Simulation summary

P6/mmm SrPd5(10-10) on F-43m SiC(110) by r2SCAN+rVV10 -> shortest interatomic distance across the interface 2.13 Å, interfacial dipole energy 0.09 eV
Al2TeSe2 (I41md), Te vacancy by r2SCAN+rVV10 with HSE06 band edges (remark: further charges may be stable) -> emission FWHM at room temperature for hole capture in charge state -1 0.40 eV
TiV2O4 (Cmmm, No. 65) by r2SCAN+rVV10 -> shear modulus 85 GPa, Young's modulus 212 GPa
Ba3CaRu2O9 (P-3m1) by r2SCAN -> bulk modulus K 133 GPa
Ca2InSbP (P21/m, No. 11) by r2SCAN+rVV10 -> Fermi-level DOS including spin-orbit effects 0.16 per eV per atom
ScAlCO (R-3m) by r2SCAN -> electron density-of-states effective mass 1.6 m0, conduction-band effective DOS at room temperature 5e+19 cm⁻³, spacing of the two lowest CBs 0.47 eV, mh 0.57 m0, valence-band density-of-states effective mass 1.7 m0, 300 K effective density of valence-band states NV 5.6e+19 cm⁻³
La2MgAu4Si3 (P-4m2, No. 115) by r2SCAN -> Mg quadrupolar coupling magnitude 3.52 MHz, max. NQR freq. (Mg) 1.06 MHz
amorphous Si3N4, Zr on Si's site, mean over sites by r2SCAN (remark: the same calculation in HSE06 failed its lab check in oxides; a learned potential made the glass) -> charge-state transition level (+/0) referenced to the VBM -0.15 eV, charge-state transition level (0/-) referenced to the VBM 2.59 eV
GdRu2GeSi (I4mm, No. 107) by r2SCAN -> electronic DOS in a window of about ±0.2 eV centered on the Fermi energy 0.473 states/eV per atom, spin polarisation of the electronic states near the Fermi level -6.58 %, largest local spin magnetic moment μ_spin 6.829 μB
Ba2InO3F (P4/nmm, No. 129) by r2SCAN -> single-axis rms displacement u_rms (Ba, 0 K) 0.038 Å, single-axis rms displacement u_rms (In, 0 K) 0.033 Å, single-axis rms displacement u_rms (O, 0 K) 0.066 Å, single-axis rms displacement u_rms (F, 0 K) 0.082 Å
Mg2CuGa3 (Pmm2, No. 25) by PBEsol -> bulk modulus K 64 GPa
Ti8VGa2 (Immm, No. 71) by r2SCAN -> avg. Bader charge (Ti) 0.60 e, avg. Bader charge (V) -1.27 e, avg. Bader charge (Ga) -1.79 e
TaVCr (Imma, No. 74) by r2SCAN -> bare Drude plasma energy 4.11 eV, minimum principal-axis bare plasma energy ħω_p,min 3.89 eV, energy of the lowest-lying plasmon 11.12 eV, opaque-surface solar absorptance α_sol 39 %, daylight transmittance of a 10 nm film 10 %, width of the hyperbolic region 0.00 eV
RbSi2BO6 (P212121, No. 19) by r2SCAN -> electron density-of-states effective mass 0.51 m0, conduction-band effective DOS at room temperature 9.1e+18 cm⁻³, spacing of the two lowest CBs 1.19 eV, mh 28 m0, valence-band density-of-states effective mass 16 m0, 300 K effective density of valence-band states NV 1.5e+21 cm⁻³
Ba2MgP2 (Ibam, No. 72), at a temperature of 300 K by r2SCAN+rVV10 -> phonon frequency below which 50% of the heat is carried for a grain size of 100 nm 48 1/cm, phonon frequency below which 90% of the heat is carried for a grain size of 100 nm 182 1/cm
tetragonal BiOCl (P4/nmm, No. 129), at a temperature of 600 K by r2SCAN+rVV10 -> median speed of heat-carrying phonons along the highest-κ direction 1.8 km s⁻¹, κ-weighted median phonon lifetime for transport along the most conductive direction 3.0 ps
EuCuTeF (P4/nmm, No. 129) by HSE06 -> computed smallest direct gap 2.24 eV, computed band gap in the presence of spin-orbit coupling 1.98 eV
RbMgCl3 (Pm-3m), +1% biaxial strain in the (110) plane by HSE06 -> lowest Γ-point phonon frequency excluding acoustic modes (imaginary reported as negative) 61.90 1/cm
AgCuGa2Te2Se2 (C2, No. 5), missing Ga atom, Wyckoff site 2b, x = 0, y = 0.27, z = 0.5, growth conditions minimizing the defect formation energy by r2SCAN+rVV10 with HSE06 band edges (remark: further charges may be stable) -> ΔHf (EF = E_VBM + Eg/2) 1.62 eV
Ba2GaGeN (P21/m, No. 11) by r2SCAN -> shear modulus 25 GPa, Young's modulus 64 GPa
RaBe2H6 (C2/c, No. 15) by r2SCAN shifted to the HSE06 gap -> photon energy hν at the 1 per micron onset of direct absorption 4.21 eV, computed absorption edge offset above Eg 0.73 eV, photon energy hν at the 10 per micron onset of direct absorption 5.54 eV, direct optical absorption coefficient α at λ = 589 nm 0.00 per μm, limiting efficiency of a 0.5-micrometre-thick solar cell based on the direct absorption spectrum 0.2 %
α-FeSi2–zinc oxide (000-1) interface by r2SCAN with HSE06 band edges (remark: this method failed its lab check) -> Ec − EF at the interface 0.51 eV, EF − Ev at the interface 1.99 eV
La3BiO3 (C2/m, No. 12), at a temperature of 300 K by r2SCAN -> lattice thermal conductivity κL in the a direction 1.9 W/mK, κL along b 3.3 W/mK, c-axis lattice thermal conductivity 1.6 W/mK
SrCa2Mg3 (P4/mmm, No. 123) by r2SCAN -> bare Drude plasma energy 5.14 eV, minimum principal-axis bare plasma energy ħω_p,min 4.96 eV, energy of the lowest-lying plasmon 9.48 eV, plasmonic FOM (−Re ε/Im ε) at 633 nm 0.53, opaque-surface solar absorptance α_sol 32 %, daylight transmittance of a 10 nm film 39 %
ZrRh3Zn2 (P-3m1) by r2SCAN+SOC (remark: doubtful: it includes the strain energy of another functional's geometry) -> formation enthalpy -0.72 eV atom⁻¹
MgSnF6 (Fm-3m), at 8 GPa by PBEsol -> low-frequency dielectric constant 5.0
Bi4As4Se8TeS3 (Pm, No. 6) by rev-vdW-DF2 -> average volume per atom 25.7 Å³/atom
SrAu2Bi4 (Cmmm) by r2SCAN+rVV10 -> elastic stiffness C44 6.2 GPa, elastic stiffness C55 35.1 GPa, elastic stiffness C66 8.3 GPa
TiNbPt6 (P4/mmm, No. 123) by r2SCAN -> average volume per atom 15.4 Å³/atom
MnV4Se8 (F-43m, No. 216), (100) surface, terminated by 2 Se, with 2 Se and 2 V beneath by r2SCAN -> surface energy 0.31 J/m2
Ag2ZnIn2S5 (Cm, No. 8), at a temperature of 300 K by r2SCAN -> phonon frequency below which 50% of the heat is carried for a grain size of 100 nm 47 1/cm, phonon frequency below which 90% of the heat is carried for a grain size of 100 nm 125 1/cm
wurtzite AlN, defect pair of interstitial N and a Si dopant on an Al site by PBE0 (remark: the host may rearrange around Si_Al–N_i(-2)) -> E_bind for (Si_Al-N_i) (q = -2) formed from Si_Al (q = +1) + N_i (q = -3) (positive means attraction) 2.01 eV